First-principles data

Cu2BeGeSe4 [I-42m, no. 121] was studied in r2SCAN, where its reflectance at 450 nm equals 25 %, its reflectance at 550 nm equals 27 %, its reflectance at 633 nm equals 26 % and its reflectance at 650 nm equals 26 %.
Within r2SCAN, YSc2Ru [Cmcm] is found to have a zz component of the Y electric-field-gradient tensor in its principal axis system of 5.87 ×10²¹ V/m², an EFG asymmetry (Y) of 0.18, a zz component of the Sc electric-field-gradient tensor in its principal axis system of -1.06 ×10²¹ V/m², an EFG asymmetry (Sc) of 0.87, an absolute value of the nuclear quadrupole coupling constant of scandium of 5.64 MHz and a frequency of the uppermost Sc NQR line of 1.11 MHz.
YGaCO [R-3m, no. 166] (in the unit cell of YAlCO) was studied in SCAN+rVV10 (remark: doubtful: the cell isn't fully relaxed), where its calculated minimum direct band gap equals 2.025 eV.
Within r2SCAN+rVV10, TiMo2Se2S4 [P3m1, no. 156] is found to have a cell volume per atom of 19.8 Å³ per atom.
Within r2SCAN, the (110) facet of cubic Laves phase YFe2 (a half layer of Fe termination above YFe) is found to have an E_vac − E_F of 3.56 eV.
Within PBEsol, the (11-20) surface of Ru2PtAg [R3m] (5.4 Å film) is found to have a surface energy per unit area of 2.46 J/m2.
ScGeSbTe4 [R3m] was studied in vdW-DF-C09, where its calculated band gap E_g equals 0.00 eV.
Within r2SCAN, TiNiPt2 [I4/mmm, no. 139] is found to have an imaginary part of the dielectric constant due to interband transitions at 0.5 eV of 52, an imaginary part of the dielectric constant due to interband transitions at 0.75 eV of 36, an imaginary part of the dielectric constant due to interband transitions at 1 eV of 31, an imaginary part of the dielectric constant due to interband transitions at 1.25 eV of 27, an imaginary part of the dielectric constant due to interband transitions at 1.5 eV of 24 and an imaginary part of the dielectric constant due to interband transitions at 2 eV of 33.
AgPtF5 [C2/c, no. 15] was studied in r2SCAN (remark: without LO-TO splitting), where its ω_max(Γ) equals 582 cm-1.
Within HSE06, Ti4ZnInN2 [P-6m2] (-3% uniaxial strain along [1-100]) is found to have a calculated band gap E_g of 0.00 eV.
TiV2O6 [C2/m, no. 12] was studied in r2SCAN+U (remark: has imaginary modes), where its lowest phonon frequency ω_min (imaginary shown as negative) equals -156 cm-1, its upper limit of the phonon spectrum equals 1032 cm-1 and its maximum longitudinal phonon frequency at the Gamma point equals 1022 cm-1.
Within r2SCAN, YGaGe [Cc, no. 9] is found to have a cell volume per atom of 20.7 Å³ per atom.
The (001) facet of Ba8Bi4O17 [Cm, no. 8] was studied in r2SCAN, where its surface energy per unit area equals 0.64 J/m2.
Within HSE06, BiMn2O2(AsO4) [Pnma, no. 62] is found to have a calculated direct band gap of 3.23 eV and a calculated band-gap energy (incl. SOC) of 2.85 eV.
Within r2SCAN, TiAu4 [I4/m] is found to have a unit-cell edge length a of 6.533 Å, a lattice constant c of 3.972 Å, a calculated density of 16.37 g/cm^3, an average distance from each atom to its closest neighbor of 2.807 Å, a shortest Ti nearest-neighbour distance of 2.844 Å and a longest Ti bond length in the first coordination shell of 2.911 Å. In experiments on it, a = 6.459 Å (NiMo4 type).
Within r2SCAN, quaternary Heusler TiFeCoAl is found to have a mean on-site force constant Φ_ii of Ti of 230 N/m, a mean on-site force constant Φ_ii of Fe of 223 N/m, a mean on-site force constant Φ_ii of Co of 207 N/m and a mean on-site force constant Φ_ii of Al of 194 N/m.